Crystal & Space group & Method & Formation energy [eV/atom] \\
\hline
Ag$_{3}$Cd$_{2}$Cl$_{8}$ & C2/m, monoclinic & r2SCAN+rVV10 & -0.97 \\
CaCrS2 & P4/nmm & PET-OMat-S (machine-learned potential) & -1.11 \\